DFT results

WYSrBaO6 in P2, No. 3 by r²SCAN+U -> energy above the convex hull 28 meV/atom, mass density 6.80 g/cm³
AlMo5V6 in Immm, No. 71 by r2SCAN meta-GGA -> plasma frequency ω_p 4.11 eV, √⟨v_F²⟩ 3.65 ×10⁵ m/s, figure of merit ρ_0λ 11.5 ×10⁻¹⁶ Ω m², lowest plasma frequency ω_p 3.84 eV, highest plasma frequency ω_p in any direction 4.26 eV, ρ × λ (best axis) 10.3 ×10⁻¹⁶ Ω m²
OsTa5 in P4/mmm, No. 123 by r2SCAN meta-GGA -> N(E) within ~0.2 eV of E_F 0.668 states/eV per atom, G_VRH 87.70 GPa, isotropic Young's modulus in the Voigt–Reuss–Hill (VRH) scheme 233.9 GPa, single-crystal elastic constant C11 340.3 GPa, single-crystal elastic constant C12 201.2 GPa, single-crystal elastic constant C13 179.7 GPa
ScTlTe2 in P63/mmc, No. 194 by r²SCAN+rVV10 -> energy above the convex hull 0.0 meV/atom, cohesion energy 3.97 eV/atom, mass density 6.74 g/cm³, heat of formation with spin-orbit effects included -1.037 eV/atom